Computed values

Crystal & Space group & System & Functional & Result \\
\hline
orthorhombic Ag1 Al1 Y2 & Pmma, #51 & - & DFT-r2SCAN & shear modulus 30.0 GPa; Young's modulus 78.6 GPa; Poisson ratio 0.31; density 5.48 g/cm³; hydrostatic bulk modulus 67.9 GPa; universal anisotropy index 0.97 \\
langasite-type Ba$_3$Fe$_3$NbSi$_2$O$_{14}$ & - & at 300 K & r2SCAN+U & frequency below which heat is carried (50%) 45 cm-1; frequency below which heat is carried (90%) 211 cm-1 \\
cubic Ag1 Mg2 Ni1 & Fm$\bar{3}$m, #225 & - & MACE-MPA-0 (machine-learned potential) & lowest optical phonon at the zone centre (negative if imaginary) 95.74 cm⁻¹ \\
orthorhombic B1 Co2 & Pnma, #62 & - & DFT-r2SCAN & plasma frequency 3.93 eV; rms Fermi velocity 2.46 ×10⁵ m/s; resistivity times mean free path 9.81 ×10⁻¹⁶ Ω m²; lowest plasma frequency 3.33 eV; highest plasma frequency 4.36 eV; resistivity times mean free path along best axis 7.98 ×10⁻¹⁶ Ω m² \\